| Crystal | Symmetry | Method | R at λ = 450 nm [%] | R at λ = 550 nm [%] | R at λ = 633 nm [%] | R at λ = 650 nm [%] |
|---|---|---|---|---|---|---|
| Sr2Pd3ZnSn4 | P-4m2, no. 115 | DFT-r2SCAN | 45 | 58 | 61 | 62 |
| TaNb6Zn | Amm2, no. 38 | DFT-r2SCAN | 57 | 65 | 67 | 67 |